Simulation summary

Hg$_3$CdTe$_4$ in P-4m2 | WC | unit cell volume 278.3 Å³ | number of atoms in the cell 8